{"compound": "S2Se4Ta2Ti", "space_group": "P3m1, No. 156", "method": "r²SCAN+rVV10", "d ln μ/d ln V of the magnetic moment μ": 0.84, "modulus of hydrostatic compression [GPa]": 32.0}
{"compound": "CoMoSi", "space_group": "Pnma, No. 62", "method": "r2SCAN", "d ln μ/d ln V of the magnetic moment μ": 3.14, "modulus of hydrostatic compression [GPa]": 248}